Computed values

monoclinic Ni-Ag-Cu compound NiAgCu3 in Cm
functional: PBEsol+DMFT
electronic heat capacity coefficient γ: 9.750 mJ/(mol K²)

glassy Hf–O–N (38.4 at.% Hf, 31.4 at.% O and 30.2 at.% N)
functional: r2SCAN+rVV10
remark: a learned potential made the glass
vibrational entropy at 300 K: 2.51 k_B per atom
zero-point energy: 67.5 meV/atom

monoclinic Co-Ni-Pd compound Co2Ni5Pd5 in C2/m
functional: DFT-r2SCAN
energy above hull: 56 meV/atom
cohesive energy: 4.40 eV/atom
states at Fermi level: 0.92 per eV per atom
unenhanced Sommerfeld coefficient: 25.9 mJ/(mol K²)
density: 10.38 g/cm³

rhombohedral Rh-Pt-Al compound RhPt2Al4 in R-3m
functional: PBEsol+DMFT
electronic heat capacity coefficient γ: 2.289 mJ/(mol K²)